Calculated properties

PrPt in Cmcm by r2SCAN => unit cell volume 196.7 Å³, number of formula units Z 4
HfFe6Ir in P4/mmm by r2SCAN => unit cell volume (8 atoms) 105.4 Å³
Rb2TlAlH6 in Fm-3m by r2SCAN => volume of the conventional unit cell 635.2 Å³, number of atoms in the cell 40
SnGeSc4Te8 in C222 by SevenNet-l3i5 (machine-learned potential) => unit cell volume 856.3 Å³, number of atoms in the cell 28